First-principles data

Within r2SCAN+rVV10, C₂₀H₁₈CoN₆O₁₀ (space group P-1) is found to have a Curie–Weiss θ of -0.098 K. Within PBEsol+DMFT, RhLaLi₂ (space group Cmcm) is found to have a long-time d-shell moment in the paramagnet (maximum over sites) of 0.030 Bohr magnetons, a largest instantaneous d-shell moment m_inst of 1.110 Bohr magnetons and a quasiparticle mass enhancement 1/Z of 1.019. ZrAg₂S₃ (space group C2/m) was studied in r2SCAN meta-GGA, where its Vzz at the Zr nucleus equals -4.78 ×10²¹ V/m², its EFG asymmetry (Zr) equals 0.86, its Zr quadrupolar coupling constant CQ (absolute value) equals 20.3 MHz and its max. NQR freq. (Zr) equals 5.50 MHz. PdRuZrSi₂ (space group I-4m2) was studied in DFT-LDA, where its mean atomic volume equals 15 Å³/atom. Within r2SCAN with HSE06 band edges, Ru in an interstitial position (Ruᵢ) in o-hafnium dioxide (space group Pca2₁) (remark: further charges may be stable) is found to have an ε(+4/+3) − Ev of 0.96 eV, an Ec − ε(+4/+3) of 5.13 eV, an ε(0/−2) − Ev of 4.68 eV and an Ec − ε(0/−2) of 1.40 eV. Within r2SCAN with HSE06 band edges, As on Se's site in CuGa2AsSe2 (space group I-4m2) (in the growth that favours it most) (remark: further charges may be stable) is found to have a formation energy ΔEf with the Fermi level at the center of the bandgap of 0.57 eV. MoTaBa₂N₅ (space group Cmc2₁) (absolute temperature 600 K) was studied in r2SCAN meta-GGA, where its median vg of heat-carrying phonons along the direction of lowest κ equals 1.9 km/s and its median τ of heat-carrying phonons along the direction of lowest κ equals 7.5 ps. B1 chromium monocarbide (+0.8% (110) biaxial strain) was studied in DFT (PBEsol), where its mean atomic volume equals 8 Å³/atom. Holes in Ca3SnH2 (space group Cmcm) was studied in HSE06 + spin-orbit coupling, where its thermoelectric power (TEP) at 600 K with doping of 1e+18 per cubic centimetre equals 427 uV/K, its thermoelectric power (TEP) at 600 K with doping of 1e+19 per cubic centimetre equals 382 uV/K, its thermoelectric power (TEP) at 600 K with doping of 1e+20 per cubic centimetre equals 208 uV/K and its thermoelectric power (TEP) at 600 K with doping of 1e+21 per cubic centimetre equals 111 uV/K. Within DFT (PBEsol), Li₂RbTeF (space group P4/mmm) is found to have an effective mass of electrons of 0.29 m_0. TiPb₂O₆ (space group P4₂/mnm) was studied in r2SCAN+rVV10, where its mean atomic volume equals 13 Å³/atom. Within r2SCAN meta-GGA, IrRhLa₂Ge₄ (space group Amm2) is found to have a 44 component of the elastic stiffness tensor in Voigt notation of 48.7 GPa, a 55 component of the elastic stiffness tensor in Voigt notation of 49.0 GPa and a 66 component of the elastic stiffness tensor in Voigt notation of 29.1 GPa. B5As3Sb2 (space group C2) was studied in r2SCAN meta-GGA, where its unit cell dimension a equals 11.09 Å, its unit cell dimension b equals 4.971 Å and its cell length c equals 7.846 Å. Within r2SCAN+U, Mo₂Sm₂O₇ (space group I4₁/a) (remark: 4f levels left out) is found to have a formation energy relative to the convex hull of 0.0 meV per atom, a crystal density of 7.08 g/cc and a net moment of the non-4f electrons of 4 μB per formula unit. Within HSE06 hybrid DFT, InCoPtSc (space group F-43m) is found to have a magnetic moment per atom of 0.3 μB/atom. Within r2SCAN meta-GGA, Sn₂CuHf (space group P4/nmm) is found to have a CIE 1976 lightness of 78, an a* of 0.00, a CIE 1976 b* coordinate of 2 and a CIELAB chroma C* of 2. Ca₃SrBa₂Te₆ (space group C2/m) was studied in r2SCAN + spin-orbit coupling, where its undoped thermopower at 900 K with ∇T along the direction of best electrical conduction equals -283 uV/K, its intrinsic Seebeck coefficient along the second most conductive axis at 900 K equals -284 uV/K and its intrinsic Seebeck coefficient along the least conductive principal axis at 900 K equals -221 uV/K. Within r2SCAN meta-GGA, Nb₇S₃ (space group C2/m) (non-spin-polarized) is found to have a crystal density of 7.10 g/cc, a crystal binding energy relative to isolated atoms of 6.01 eV atom⁻¹ and a total density of states (TDOS) at EF of 0.632 per eV per atom. Within r2SCAN meta-GGA, PdZrP (space group Pnma) is found to have a 44 component of the elastic stiffness tensor in Voigt notation of 86.7 GPa, a 55 component of the elastic stiffness tensor in Voigt notation of 69.2 GPa and a 66 component of the elastic stiffness tensor in Voigt notation of 89.3 GPa. Within r2SCAN meta-GGA, Zn₅CuNi (space group P4/mmm) is found to have a compression modulus of 111 GPa. Within r2SCAN+rVV10, CdCs₂Cl₃F (space group Immm) is found to have an n-type DOS effective mass of 0.49 m_0, a Nc at room temperature of 8.7e+18 per cm³, an energy separation between the two lowest conduction bands of 2.02 eV, an effective mass of holes of 2.6 m_0, a density of states effective mass of holes of 6.0 m_0 and a VB effective density of states at room temperature of 3.7e+20 per cm³. CoLi₂OF₃ (space group P4₁) was studied in r2SCAN+U, where its O quadrupolar coupling constant CQ (absolute value) equals 2.09 MHz and its max. NQR freq. (O) equals 0.596 MHz. Pb₅Si₈C (space group R3m) was studied in DFT-LDA, where its formation enthalpy equals 0.5 eV atom⁻¹. Within r2SCAN meta-GGA, B2 AuMg (space group Pm-3m) is found to have a crystal density of 10.50 g/cc, a crystal binding energy relative to isolated atoms of 3.18 eV atom⁻¹ and a total density of states (TDOS) at EF of 0.266 per eV per atom. Within r2SCAN shifted to the HSE06 gap, PdZnLa₂O₆ (space group P2₁/c) is found to have a principal index of refraction at λ = 589 nm with vibration direction 57° from c of 2.61, a refractive index along the b axis at 589 nm of 2.63 and a RI at 589 nm (vibration direction 22° from a) of 2.64. amorphous Ge26Sn10Se64 was studied in r2SCAN+rVV10 (remark: a learned potential made the glass; this method failed its lab check; its conductivities tend to be low), where its diffuson thermal conductivity (Allen-Feldman) at room temperature equals 0.152 W m-1 K-1 and its thermal diffusivity at room temperature equals 0.116 mm²/s. Within r2SCAN + spin-orbit coupling, n-type carriers in Lu₂Sr₃O₆ (space group I4/mmm) is found to have a peak thermoelectric power factor per relaxation time at room temperature for a thermopower magnitude of 100 μV/K or more of 3.1 ×10¹⁰ W/(m K² s). Within HSE06 + spin-orbit coupling, n-type carriers in Hf₃Ba₄S₁₀ (space group I4/mmm) is found to have a thermoelectric power (TEP) at 600 K with doping of 1e+18 per cubic centimetre of -498 uV/K, a thermoelectric power (TEP) at 600 K with doping of 1e+19 per cubic centimetre of -301 uV/K and a thermoelectric power (TEP) at 600 K with doping of 1e+20 per cubic centimetre of -117 uV/K. Within r2SCAN meta-GGA, Sc2RuAuC (space group P4/mmm) is found to have an imaginary dielectric function ε2 (interband only) at 0.5 eV of 61, an imaginary dielectric function ε2 (interband only) at 0.75 eV of 58, an imaginary dielectric function ε2 (interband only) at 1 eV of 36, an imaginary dielectric function ε2 (interband only) at 1.25 eV of 21, an imaginary dielectric function ε2 (interband only) at 1.5 eV of 15 and an imaginary dielectric function ε2 (interband only) at 2 eV of 12. Within r2SCAN meta-GGA, Fe₄TiSi₃ (space group P4/mmm) is found to have a F_vib including zero-point energy at 50 K of 57 meV per atom, a F_vib including zero-point energy at 100 K of 57 meV per atom, a F_vib including zero-point energy at 200 K of 50 meV per atom, a F_vib including zero-point energy at 298 K of 35 meV per atom, a F_vib including zero-point energy at 600 K of -49 meV per atom and a F_vib including zero-point energy at 1000 K of -217 meV per atom. BaFe2Se3 (space group Pmc21) was studied in r2SCAN+rVV10 and PBEsol+U, where its strongest IR peak position equals 200 cm^-1, its absolute infrared intensity of the most intense band equals 258 km/mol and its sum of IR intensities equals 815 km/mol. Ta3Mo2Fe (space group P4/mmm) was studied in r2SCAN + spin-orbit coupling, where its magnetocrystalline anisotropy constant equals 3.56 MJ/m³ and its magneto-crystalline anisotropy energy E_MCA equals 2.1 meV per magnetic atom.